At the r²SCAN level, CaRu₂GaP (No. 107) shows a C11 of 219 GPa, a C12 of 66.9 GPa, a C13 of 82.3 GPa, a C33 of 143 GPa, a C44 of 50.9 GPa and a C66 of 93.8 GPa. At the r²SCAN with HSE06 band edges level, Cl(O) in La₂Zn₂O₅ (No. 62) (site 8d at 0.04 0.64 0.92) shows an ε(-/+) − E_v of 2.54 eV and an E_c − ε(-/+) of 0.85 eV. At the r²SCAN level, Mg₈CoPd₄₀Sb₇ (No. 139) shows a shear modulus G of 48 GPa and a Young modulus of 129 GPa. At the SG4 level, Cd₅Pb₃S₇Te (No. 8) shows a m_e* of 0.41 m_e. According to r²SCAN, Hf₂ZrRh₃ (No. 164) has an electronic density of states at the Fermi level N(E_F) of 0.76 per eV per atom. According to r²SCAN+rVV10, Pm-3m SrTl(100) on Pm-3n Cr3Si(100) has an interfacial work of separation of 2.26 J/m², a shortest film–substrate distance of 2.64 Å and a work function difference (SrTl minus Cr₃Si) of -0.10 eV. At the r²SCAN level, Al₄B₃P₃As₄ (No. 160) (+0.75% uniaxial strain along [0001]) shows an average strain perpendicular to the loading direction of -0.150 %. At the PET-OMat-S (machine-learned potential) level, Pb2HfZrO6 (P1) (at 6 GPa) shows a lowest Γ-point phonon frequency excluding acoustic modes (imaginary reported as negative) of 31.18 cm-1.